[DFT (r2SCAN)] MgHfZrAg (P4mm): unit cell volume = 83.88 Å³, number of atoms in the cell = 4
[DFT (r2SCAN)] MgFeO2 (C2/m) (remark: not the ground state): unit cell volume = 76.23 Å³, number of formula units Z = 2
[EAM (force field)] CoPt2Pd (P4/mmm): unit cell volume = 55.23 Å³, number of formula units Z = 1
[DFT (PBE)] Mg14SiSb (Amm2): unit cell volume (Z = 2) = 714.6 Å³, volume per atom = 22.33 Å³
[SCAN+rVV10] 1T-TiSeS: unit cell volume (Z = 1) = 62.06 Å³
[DFT (r2SCAN)] AgAlH4 (I-4): unit cell volume = 163.1 Å³, number of atoms in the cell = 12, volume per atom = 13.59 Å³
[DFT (PBEsol)] palmierite-type Ba3Nb2O8: unit cell volume (hexagonal axes, Z = 3) = 670.8 Å³, volume per atom = 17.20 Å³
[PET-OMat-S (machine-learned potential)] CdAl2SeTe3 (P1): unit cell volume = 224.4 Å³, number of atoms in the cell = 7
[PET-OMAD-S (machine-learned potential)] Rb2MgCdAs2 (P-4m2): unit cell volume = 169.3 Å³, number of formula units Z = 1
[PET-MAD-S 1.6+D3(BJ) (machine-learned potential)] GaAlN2 (R3m): unit cell volume (hexagonal axes) = 129.7 Å³, number of formula units Z = 3
[DFT (r2SCAN)] TaW2H8 (P4/mmm): unit cell volume (11 atoms) = 78.65 Å³
[r2SCAN+rVV10] C16H14N4O2S (P-1): unit cell volume (Z = 2) = 690.4 Å³
[PET-OMat-S (machine-learned potential)] Ca6HfSe2S6 (Fm-3m): unit cell volume = 1519 Å³, number of atoms in the cell = 60, volume per atom = 25.32 Å³
[DFT (PBEsol)] InAl2Bi3 (P3m1): unit cell volume (Z = 1) = 203.6 Å³
[optB88-vdW] FeSi-type RuGe: unit cell volume = 117.8 Å³, number of atoms in the cell = 8, volume per atom = 14.73 Å³
[PET-OMat-S (machine-learned potential)] TiNbCuAl5 (P4/mmm): unit cell volume = 125.7 Å³, number of atoms in the cell = 8